Calculated properties

With r²SCAN, we obtain for BaAl2TiO6 (P4/mmm, no. 123) a unit-cell volume (Z = 1) of 102.7 Å³.

With r²SCAN, we obtain for Ti9InAl2 (P4/mmm) a unit-cell volume (Z = 1) of 205.4 Å³.